formula; space group; theory; result
SrAl4O7; C2/c; r²SCAN; "conduction band edge slope dE_c/dT at 300 K with fixed lattice parameters -0.34 meV/K; zero-point shift ΔE_CBM excluding lattice expansion -210 meV; CBM renormalization at 300 K without thermal expansion -265 meV"
Sr3AlO4F; I4/mcm; r²SCAN; "conduction band edge slope dE_c/dT at 300 K with fixed lattice parameters -0.70 meV/K; zero-point shift ΔE_CBM excluding lattice expansion -216 meV; CBM renormalization at 300 K without thermal expansion -348 meV"
CdHg2MgSe4; No. 121; r²SCAN; "temperature coefficient of the valence band edge at 300 K (fixed lattice) 0.11 meV/K; zero-point renormalization of the valence band maximum at fixed lattice parameters 31 meV; electron–phonon renormalisation of the valence band maximum at 300 K with fixed lattice parameters 51 meV"
tetragonal O4PrV; No. 141; r²SCAN; "temperature coefficient of the valence band edge at 300 K (fixed lattice) 0.49 meV/K; zero-point renormalization of the valence band maximum at fixed lattice parameters 294 meV; electron–phonon renormalisation of the valence band maximum at 300 K with fixed lattice parameters 386 meV"
post-perovskite GeMgO3; -; r²SCAN; "conduction band edge slope dE_c/dT at 300 K with fixed lattice parameters -0.30 meV/K; zero-point shift ΔE_CBM excluding lattice expansion -206 meV; CBM renormalization at 300 K without thermal expansion -253 meV"
Ga4GeSb2Se; No. 121; r²SCAN; "temperature coefficient of the valence band edge at 300 K (fixed lattice) 0.14 meV/K; zero-point renormalization of the valence band maximum at fixed lattice parameters 17 meV; electron–phonon renormalisation of the valence band maximum at 300 K with fixed lattice parameters 48 meV"
ZnAs2; P21/c; r²SCAN; "conduction band edge slope dE_c/dT at 300 K with fixed lattice parameters -0.10 meV/K; zero-point shift ΔE_CBM excluding lattice expansion -15 meV; CBM renormalization at 300 K without thermal expansion -37 meV"
beta-Ba2O4Ti; -; r²SCAN; "temperature coefficient of the valence band edge at 300 K (fixed lattice) 0.64 meV/K; zero-point renormalization of the valence band maximum at fixed lattice parameters 278 meV; electron–phonon renormalisation of the valence band maximum at 300 K with fixed lattice parameters 399 meV"
As3Ga4P; No. 215; r²SCAN; "temperature coefficient of the valence band edge at 300 K (fixed lattice) 0.13 meV/K; zero-point renormalization of the valence band maximum at fixed lattice parameters 23 meV; electron–phonon renormalisation of the valence band maximum at 300 K with fixed lattice parameters 49 meV"
Al3Fe; No. 136; r²SCAN; "temperature coefficient of the valence band edge at 300 K (fixed lattice) 0.07 meV/K; zero-point renormalization of the valence band maximum at fixed lattice parameters 22 meV; electron–phonon renormalisation of the valence band maximum at 300 K with fixed lattice parameters 36 meV"